According to r²SCAN+rVV10, C7H8O2S (P-1) has a G-modulus of 7.5 GPa, an elastic modulus of 19.2 GPa, a ν of 0.27, a crystal density of 1.54 g cm⁻³, a B of 13.2 GPa and an elastic anisotropy index Aᵁ of 3.6.
According to r2SCAN, Mg6SrZn4 (P-6m2) has a G-modulus of 28.8 GPa, an elastic modulus of 71.2 GPa, a ν of 0.24, a crystal density of 3.53 g cm⁻³, a B of 45.2 GPa and an elastic anisotropy index Aᵁ of 0.21.
According to r2SCAN, MoNb5Ta2 (I4/mmm) has a G-modulus of 28.8 GPa, an elastic modulus of 82.2 GPa, a ν of 0.43, a crystal density of 10.8 g cm⁻³, a B of 192 GPa and an elastic anisotropy index Aᵁ of 2.7.
At the r²SCAN+rVV10 level, Hg4MgTe5 (P3m1) shows a G-modulus of 12.6 GPa, an elastic modulus of 34.3 GPa, a ν of 0.36, a crystal density of 7.05 g cm⁻³, a B of 41.7 GPa and an elastic anisotropy index Aᵁ of 0.36.